Within r2SCAN+rVV10 and r2SCAN, Sr3SbP [Pnma] is found to have a mean longitudinal polar phonon of 18 meV.
BaSi6N8 [Imm2] was studied in r²SCAN, where its mean longitudinal polar phonon equals 63 meV.
Within r²SCAN, orthorhombic ZnTa2O6 is found to have a mean longitudinal polar phonon of 77 meV.
Ba2MgP2 [Ibam] was studied in r2SCAN+rVV10 and r2SCAN, where its mean longitudinal polar phonon equals 29 meV.
Dion–Jacobson layered perovskite CsBa2Nb3O10 was studied in r²SCAN, where its mean longitudinal polar phonon equals 63 meV.
Within r2SCAN+rVV10 and r2SCAN, W2MoTe2Se4 [P-6m2] is found to have a mean longitudinal polar phonon of 31 meV.
La4Cu6MgS10 [P-1] was studied in r²SCAN, where its mean longitudinal polar phonon equals 32 meV.
Within r²SCAN, AgPS [Pnma] is found to have a mean longitudinal polar phonon of 19 meV.
21H-SiC [P3m1] was studied in r²SCAN, where its mean longitudinal polar phonon equals 121 meV.
Within r²SCAN, rocksalt AgCl is found to have a mean longitudinal polar phonon of 22 meV.
Within r²SCAN, Y4C3 [I-43d] is found to have a mean longitudinal polar phonon of 42 meV.
Within r2SCAN+rVV10 and r2SCAN, SrSc2Se4 [Cmcm] is found to have a mean longitudinal polar phonon of 27 meV.